{"compound": "Mg3ZnS2O2", "space_group": "Cmmm, #65", "method": "BLYP+D3", "volume of the unit cell [Å³]": 229.6, "number of formula units Z": 2}
{"compound": "MgTl2Cl4", "space_group": "C2/m", "method": "HSE06", "volume of the unit cell [Å³]": 393.6, "number of atoms in the cell": 14, "volume per atom [Å³]": 28.12}
{"compound": "InCrF6", "space_group": "R-3", "method": "r²SCAN+U", "volume of the unit cell (hexagonal axes, 24 atoms) [Å³]": 313.7, "volume per atom [Å³]": 13.07}
{"compound": "cubic indium arsenide", "space_group": "F-43m, #216", "method": "PBE", "volume of the unit cell [Å³]": 237.2, "number of atoms in the cell": 8}
{"compound": "Ga4Al3Sb7", "space_group": "R3m, #160", "method": "LDA", "volume of the unit cell (hexagonal axes) [Å³]": 1178, "number of formula units Z": 3}
{"compound": "In3AlSb4", "space_group": "P-43m", "method": "r²SCAN+rVV10", "volume of the unit cell (8 atoms) [Å³]": 265.5}
{"compound": "Sr2RuNbO6", "space_group": "P4/mmm, #123", "method": "PBE", "volume of the unit cell [Å³]": 129.8, "number of formula units Z": 1}
{"compound": "Hf2TeSe", "space_group": "Pc, #7", "method": "SCAN", "volume of the unit cell [Å³]": 168.1, "number of formula units Z": 2, "volume per atom [Å³]": 21.01}
{"compound": "In3AlSb2Te6", "space_group": "C2/m, #12", "method": "HSE06", "volume of the unit cell [Å³]": 751.9, "number of formula units Z": 2}
{"compound": "Zn4SO3", "space_group": "P-43m, #215", "method": "PBE", "volume of the unit cell [Å³]": 111.8, "number of atoms in the cell": 8}
{"compound": "ScLaBiFeO6", "space_group": "R3, #146", "method": "r2SCAN", "remark": "not the ground state", "volume of the unit cell (hexagonal axes, Z = 3) [Å³]": 388.0}
{"compound": "SrAlGaGe2", "space_group": "I-4m2", "method": "r2SCAN", "remark": "doubtful: it relaxed to a cell whose proportions differ from the given one's by over 8%", "volume of the unit cell [Å³]": 224.4, "number of atoms in the cell": 10}